When TaNb2Pt3 (Pmma) is calculated with DFT-r2SCAN, the field gradient Vzz (Ta) is 6.75 ×10²¹ V/m², the quadrupole coupling size (Ta) is 518 MHz, the highest NQR line (Ta) is 111 MHz and the field gradient Vzz (Nb) is -1.31 ×10²¹ V/m². We ran DFT-r2SCAN on VMo3P2 (Immm) and found that its field gradient Vzz (V) is -2.86 ×10²¹ V/m², its field gradient's asymmetry (V) is 0.24, its quadrupole coupling size (V) is 3.59 MHz, its highest NQR line (V) is 0.766 MHz, its field gradient Vzz (P) is 2.84 ×10²¹ V/m² and its field gradient's asymmetry (P) is 0.98. When Tl2Pt5S6 (P21/c) is calculated with DFT-r2SCAN, the field gradient Vzz (Tl) is 11.2 ×10²¹ V/m² and the field gradient's asymmetry (Tl) is 0.75. When CuMn3Cr8S16 (R3m) is calculated with DFT-r2SCAN, the field gradient Vzz (Cu) is 1.45 ×10²¹ V/m², the field gradient's asymmetry (Cu) is 0.00, the quadrupole coupling size (Cu) is 7.72 MHz and the highest NQR line (Cu) is 3.86 MHz. We ran DFT-r2SCAN on FrCr3S5 (C2/m) and found that its field gradient Vzz (Fr) is -27.7 ×10²¹ V/m² and its field gradient's asymmetry (Fr) is 0.29. We ran r2SCAN+rVV10 on C12H28N4O2P2 (P-1) and found that its field gradient Vzz (P) is -3.60 ×10²¹ V/m², its field gradient's asymmetry (P) is 0.51, its field gradient Vzz (O) is 7.51 ×10²¹ V/m², its field gradient's asymmetry (O) is 0.23, its quadrupole coupling size (O) is 4.65 MHz and its highest NQR line (O) is 1.38 MHz. When Sr3CaN2Cl2 (Cm) is calculated with DFT-r2SCAN, the field gradient Vzz (Ca) is 2.68 ×10²¹ V/m², the field gradient's asymmetry (Ca) is 0.12, the quadrupole coupling size (Ca) is 2.65 MHz and the highest NQR line (Ca) is 0.566 MHz. We ran DFT-r2SCAN on Pt2AgZn3 (P4/mmm) and found that its field gradient Vzz (Ag) is 4.23 ×10²¹ V/m² and its field gradient's asymmetry (Ag) is 0.00.